Calculated properties

Formula & Symmetry & Method & Mixing energy relative to In$_{2}$SeCl$_{4}$ and In$_{2}$SeBr$_{4}$ in the I4/mmm structure [meV atom⁻¹] \\
\hline
orthorhombic In$_{2}$SeBr$_{2}$Cl$_{2}$ & Fmmm & B1WC & 0.414 \\